DFT results

r2SCAN gives Nb<sub>3</sub>SiC (space group Cmcm) (remark: metallic, and in good metals electrons carry most of the heat) an electronic contribution to the thermal conductivity at 300 K (Wiedemann–Franz law) of 19 W/(m K), a bulk modulus divided by modulus of rigidity of 1.86, a longitudinal wave velocity of 7.34 km/s, a transverse acoustic velocity of 4.11 km/s, a Debye-averaged speed of sound of 4.58 km/s, a Θ<sub>D</sub> of 560 K and a minimum lattice thermal conductivity κ<sub>min</sub> of 1.5 W/(m K).
r2SCAN gives Li<sub>4</sub>Ca<sub>3</sub>Si<sub>2</sub>N<sub>6</sub> (space group C2/m) a ΔE<sub>hull</sub> of 0.0 meV per atom, an atomization energy per atom of 4.53 eV/atom and a calculated density of 2.87 g cm⁻³.
r2SCAN+U gives ZnNiScO4 (space group C2/c) a ΔE<sub>hull</sub> of 55 meV per atom and a calculated density of 5.09 g cm⁻³.
r2SCAN predicts that the Mössbauer signal from 193Ir nuclei in YCoIrGe<sub>2</sub> (space group I-4m2) has an Ir isomer shift relative to Ir metal of -0.15 mm/s.
MACE-MPA-0+D3(BJ) (machine-learned potential) gives wolframite-type GaTaO4 (space group P2/c) (+2.4% biaxial strain in the (001) plane, other dimensions held) an E<sub>strain</sub> of 16.37 meV per atom and a mean in-plane stress σ<sub>∥</sub> (positive = tensile) of 9.449 GPa.
r2SCAN predicts that ZnVTeO<sub>6</sub> (space group C2/c) has an effective electron mass in the a direction of 1.1 mₑ, an electron effective mass along the b axis of 7.3 mₑ and a conduction-band effective mass normal to the (001) plane of 43 mₑ.
r2SCAN+rVV10 predicts that C<sub>12</sub>H<sub>8</sub>Cl<sub>2</sub>N<sub>4</sub>Ni (space group Fdd2) has an elastic tensor component C<sub>44</sub> of 1.5 GPa, an elastic tensor component C<sub>55</sub> of 0.4 GPa and an elastic tensor component C<sub>66</sub> of 7.7 GPa.
r2SCAN predicts that IrAuZn2 (space group Cmmm) has an intensity reflection coefficient at 450 nm of 48 %, an intensity reflection coefficient at 550 nm of 57 %, an intensity reflection coefficient at 633 nm of 58 % and an intensity reflection coefficient at 650 nm of 59 %.
r2SCAN gives TmOsB<sub>2</sub> (space group Pnma) (remark: metallic, and in good metals electrons carry most of the heat) a bulk modulus divided by modulus of rigidity of 1.60, a longitudinal wave velocity of 5.63 km/s, a transverse acoustic velocity of 3.29 km/s, a Debye-averaged speed of sound of 3.64 km/s, a Θ<sub>D</sub> of 473 K and a minimum lattice thermal conductivity κ<sub>min</sub> of 1.3 W/(m K).
r2SCAN+rVV10 gives the Mössbauer signal from 121Sb nuclei in ordered YSb<sub>0.8</sub>As<sub>0.2</sub> (space group I4/mmm) an average Mössbauer isomer shift (IS) referenced to InSb of 1.45 mm/s.
PBEsol gives CrGa<sub>3</sub> (space group I4/mmm) (remark: not the ground state) an electronic density of states near the Fermi level (within about 0.2 eV) of 0.387 states/eV per atom, a spin polarisation of the electronic states near the Fermi level of 19.77 %, a Hill-averaged shear modulus G<sub>H</sub> of 56.55 GPa, a Hill-averaged Young's modulus of 144.7 GPa, an elastic stiffness coefficient c<sub>11</sub> of 189.8 GPa and an elastic stiffness coefficient c<sub>12</sub> of 78.27 GPa.
r2SCAN+U gives CoRuF<sub>6</sub> (space group R-3) a principal component of the electric field gradient at the cobalt site of 9.02 ×10²¹ V/m², a quadrupole asymmetry parameter for cobalt of 0.23, a magnitude of C<sub>Q</sub>(Co) of 91.6 MHz, a highest nuclear quadrupole resonance frequency of cobalt of 19.5 MHz, a principal component of the electric field gradient at the ruthenium site of 24.1 ×10²¹ V/m² and a quadrupole asymmetry parameter for ruthenium of 0.06.
r2SCAN gives CaFeSi<sub>2</sub> (space group P2<sub>1</sub>/m) an elastic tensor component C<sub>44</sub> of 81.8 GPa, an elastic tensor component C<sub>55</sub> of 41.7 GPa, an elastic tensor component C<sub>66</sub> of 71.6 GPa, an elastic tensor component C<sub>15</sub> of -4.9 GPa, an elastic tensor component C<sub>25</sub> of 9.5 GPa and an elastic tensor component C<sub>35</sub> of -11.3 GPa.
PBEsol gives ordered In<sub>0.2</sub>Ga<sub>0.8</sub>As (space group R3m) a minimum optical phonon frequency ω<sub>min</sub> at the Γ point (imaginary modes negative) of 36.69 cm-1.
r2SCAN+rVV10 with HSE06 band edges predicts that a H interstitial (H<sub>i</sub>) in LaPS<sub>4</sub> (space group I4<sub>1</sub>/acd) (remark: further charges may be stable) has a 0–0 transition energy for hole capture starting from charge state -1 of 2.28 eV, a Franck–Condon shift for hole capture at charge -1 of 0.89 eV, a mean phonon energy E<sub>ph</sub> for capture of a hole by the -1 charge state of 31 meV, a Huang–Rhys factor S (lower bound, hole capture, q = -1) of 28.8, a classical NMP hole-capture barrier (initial charge state -1) of 0.54 eV and a luminescence peak if a centre of charge -1 captures a hole radiatively of 1.39 eV.
r2SCAN gives CaGa<sub>2</sub>Se<sub>2</sub>S<sub>2</sub> (space group Cccm) (temperature: 300 K) a grain-interior phonon thermal conductivity parallel to a at 100 nm grain size of 2.2 W/(m K), a phonon thermal conductivity in the b direction inside one 100 nm grain of 0.94 W/(m K) and a lattice thermal conductivity κ<sub>L</sub> of an individual 100 nm crystallite along the c axis of 0.74 W/(m K).